DFT results

trigonal Al₂Ca₂S₅ (P3̄m1, trigonal) by r2SCAN+rVV10 => bulk modulus 44 GPa
tetragonal SSiTi (P4/nmm, tetragonal) by DFT (r2SCAN) => bulk modulus 137 GPa
cubic Cs₂HgTe (Fm3̄m, cubic) by r2SCAN+rVV10 => bulk modulus 15 GPa
tetragonal CeMnSi (P4/nmm, tetragonal) by DFT (r2SCAN) => bulk modulus 62 GPa
monoclinic Ca₂HfSb₄Y (P2/m, monoclinic) by r2SCAN+rVV10 => bulk modulus 56 GPa
monoclinic MoNbSb₂Te₅Ti (Cm, monoclinic) by r2SCAN+rVV10 => bulk modulus 98 GPa
triclinic Ba₅Mo₂N₇ (P1̄, triclinic) by DFT (r2SCAN) => bulk modulus 62 GPa
monoclinic Ga₂GeO₇Sr₂ (P2₁, monoclinic) by DFT (r2SCAN) => bulk modulus 94 GPa
orthorhombic Al₂CaTe₄ (Cccm, orthorhombic) by DFT (PBEsol) => bulk modulus 30 GPa
tetragonal Cd₂SbZr (I4̄m2, tetragonal), on the lattice of ZrZn2Sb by DFT (PBEsol) => bulk modulus 188 GPa
Sc2Mg3Zr (P4/mmm) by DFT (r2SCAN) => bulk modulus 58 GPa
trigonal FeGe₃Mn₄ (P3̄1m, trigonal) by DFT (r2SCAN) => bulk modulus 108 GPa
monoclinic In₅Mg₄Rh₂ (P2/m, monoclinic) by DFT (r2SCAN) => bulk modulus 58 GPa
rhombohedral Au₆Ba₁₂Pt (R3̄, rhombohedral) by DFT (r2SCAN) => bulk modulus 21 GPa
Co4ZnGa3 (P4/mmm) by DFT (r2SCAN) => bulk modulus 156 GPa
monoclinic AlAu₂Ba₂ (C2/m, monoclinic) by DFT (r2SCAN) => bulk modulus 31 GPa